Computed values

| Formula | Symmetry | Theory | Remark | Result |
|---|---|---|---|---|
| Mg2Zn | I4/mmm | PET-OMAD-S (machine-learned potential) | - | cell volume 114.0 Å³; number of atoms in the cell 6 |
| BaPd2In | Pnma, no. 62 | r2SCAN | - | cell volume (Z = 4) 393.4 Å³ |
| Mo2SSe3 | P-3m1 | GFN1-xTB (tight binding) | doubtful: it relaxed to a cell whose proportions differ from the given one's by over 8% | cell volume 236.2 Å³; number of formula units Z 2; volume per atom 19.69 Å³ |
| K4NiAs2 | Cmcm | PBE | - | cell volume (Z = 4) 918.4 Å³ |